Simulation summary

When NaCuAlF6 (P-31c) is calculated with HSE06, the calculated direct band gap is 4.47 eV.

When BaTi(AsO4)2 (C2/m) is calculated with r2SCAN (remark: without LO-TO splitting), the highest Γ-point phonon frequency is 946 cm^-1.